formula & space group & theory & vibrational free energy (50 K) [meV/atom] & vibrational free energy (100 K) [meV/atom] & vibrational free energy (200 K) [meV/atom] & vibrational free energy (298 K) [meV/atom] & vibrational free energy (600 K) [meV/atom] & vibrational free energy (1000 K) [meV/atom] \\
\hline
K1 Li1 O1 & Cmce & r2SCAN & 56 & 53 & 40 & 19 & -84 & -277 \\
Ga2 La3 Ni4 & C2/m & r2SCAN & 22 & 15 & -11 & -48 & -207 & -478 \\
Al2 S3 & Cc & r2SCAN & 53 & 51 & 39 & 19 & -82 & -273 \\
marcasite FeS2 & Pnnm & r2SCAN & 60 & 60 & 53 & 39 & -42 & -206 \\
chalcopyrite MgSnAs2 & I-42d & r²SCAN+rVV10 & 32 & 27 & 7 & -24 & -160 & -401 \\
Au3 Dy3 Sb4 & I-43d & r2SCAN & 18 & 10 & -19 & -60 & -231 & -518 \\
fluorite-type PtGa$_{2}$ & - & r2SCAN & 23 & 18 & -6 & -42 & -196 & -459 \\
Ba1 Co3 O14 P4 & P2$_{1}$/c & r²SCAN+U & 89 & 87 & 79 & 65 & -12 & -165 \\
Ca2HfS4 & Cmmm & r2SCAN & 38 & 35 & 20 & -5 & -124 & -341 \\
F4 Pd1 Rb2 & P4/mmm & r2SCAN & 37 & 32 & 11 & -20 & -156 & -394 \\
Al5 La1 Ni2 & Immm & r2SCAN & 42 & 40 & 27 & 4 & -107 & -313 \\
Bi1 Fe1 In2 O6 & R3 & r²SCAN+U & 55 & 53 & 42 & 22 & -76 & -264 \\
Ag1 Fe1 O4 & P-1 & r²SCAN+U & 64 & 62 & 51 & 33 & -59 & -237 \\
Nb1 O7 P2 & P2$_{1}$ & r2SCAN & 96 & 94 & 87 & 73 & 2 & -144 \\